DFT results

[optB88-vdW] NbSn2S5Se (P1, No. 1), gallium substitutional on tin (next to 6 S), 1 in 8: density of electronic states g(E) within roughly 0.4 eV on either side of the Fermi level = 0.233 states/eV per atom
[r2SCAN] Nb4GaSi (P4/mcc, No. 124): shear modulus G = 109 GPa, modulus of elasticity in tension = 273 GPa, transverse contraction ratio = 0.26, density ρ = 7.80 g/cm³, bulk modulus of elasticity = 188 GPa, A^U = 0.22
[r2SCAN+SOC] CuSi2P3 (Cc, No. 9) (remark: The undoped crystal's own electrons and holes change the coefficient by 10 μV/K or more up to 10¹⁸ per cm³ at 600 K and up to 10¹⁹ at 900 K, and the second set's often at heavier doping and lower temperature too. Those values, of which some even have their sign reversed, hang on the gap, and on giving electrons and holes the same relaxation time. r2SCAN usually makes a gap too narrow. HSE06 gives these bands a gap of 0.98 eV): thermopower S (undoped, best-conducting direction, 300 K) = -157 μV K⁻¹, thermopower S (undoped, best-conducting direction, 600 K) = -78 μV K⁻¹, thermopower S (undoped, best-conducting direction, 900 K) = -58 μV K⁻¹, Seebeck coefficient α without doping (second most conductive axis, T = 300 K) = -887 μV K⁻¹, Seebeck coefficient α without doping (second most conductive axis, T = 600 K) = -495 μV K⁻¹, Seebeck coefficient α without doping (second most conductive axis, T = 900 K) = 8 μV K⁻¹
[HSE06+SOC] junction between In0.875Ga0.125As0.75P0.25 and In0.5Al0.4375Ga0.0625As, pseudomorphic on In0.5625Al0.4375As(001): conduction band offset (In0.5Al0.4375Ga0.0625As relative to In0.875Ga0.125As0.75P0.25) = 0.467 eV, valence band offset (In0.875Ga0.125As0.75P0.25 relative to In0.5Al0.4375Ga0.0625As) = 0.201 eV, computed band gap Eg of In0.875Ga0.125As0.75P0.25 = 0.606 eV, computed band gap Eg of In0.5Al0.4375Ga0.0625As = 1.274 eV